Computed values

1. AuRb₄ICl₂ (#10): PBEsol unit-cell volume 316.9 Å³, number of formula units Z 1, volume per atom 39.62 Å³
2. NiPtIrZr (#47): PBEsol unit-cell volume 58.76 Å³, number of atoms in the cell 4
3. Y₂MgGe₂ (#127): PBE unit-cell volume (Z = 2) 225.1 Å³
4. L12 Pt₃Ti: PBEsol unit-cell volume 59.24 Å³, number of formula units Z 1